Calculated properties

[DFT (r2SCAN)] HfNiIr2 (Cmcm): volume of the unit cell (16 atoms) = 233.8 Å³
[DFT (PBEsol)] GaBNAs (P3m1): volume of the unit cell = 50.87 Å³, number of atoms in the cell = 4